Computed values

Formula  Symmetry  Theory  Mean Bader charge on rubidium atoms [e]  Mean Bader charge on zinc atoms [e]  Mean Bader charge on selenium atoms [e]  Mean Bader charge on oxygen atoms [e]
Rb2ZnSe2O6  R-3m, No. 166  r2SCAN meta-GGA  0.87  1.40  1.97  -1.18